With r2SCAN+rVV10 and r2SCAN, we obtain for Ca3Se2S in Immm, #71 a Fröhlich electron-phonon coupling parameter for holes of 1.66, a polaron binding energy for holes of 62 meV, a hole polaron effective mass of 0.79 m_0 and an average LO phonon energy of 36 meV.
With r2SCAN, we obtain for Ba2PdHfO6 in Fm-3m a Fröhlich electron-phonon coupling parameter for holes of 3.21 and a polaron binding energy for holes of 217 meV.
Calculations on SrTiSiO5 in C2/c, #15 with r2SCAN yield a Fröhlich electron-phonon coupling parameter for holes of 5.05, a polaron binding energy for holes of 400 meV and an average LO phonon energy of 73 meV.
With r2SCAN, we obtain for chalcopyrite ZnSiAs2 a Fröhlich electron-phonon coupling parameter for holes of 0.121, a polaron binding energy for holes of 4.4 meV and an average LO phonon energy of 36 meV.